Simulation summary

Crystal; Space group; Method; Result
CsClF; I4/mmm; PET-MAD-S 1.6+D3(BJ) (machine-learned potential); "volume of the unit cell 338.9 Å³; number of formula units Z 4; volume per atom 28.24 Å³"
cubic O8SnZr3; P-43m, No. 215; r2SCAN; "volume of the unit cell (12 atoms) 134.9 Å³; volume per atom 11.24 Å³"